Pd4Pt15Ag (space group P4/mmm) was studied in r²SCAN, where its E_above_hull equals 11 meV/atom, its cohesive energy of the solid equals 5.25 eV/atom, its DOS at the Fermi level equals 1.60 per eV per atom, its unrenormalised electronic heat capacity coefficient equals 75.6 mJ/(mol K²), its theoretical density equals 18.84 g cm⁻³ and its formation energy per atom including spin-orbit coupling equals -0.023 eV/atom.
Within PBEsol+DMFT, Pd2NiSi4 (space group C2/m) is found to have an electronic heat capacity coefficient of 5.551 mJ/(mol K²).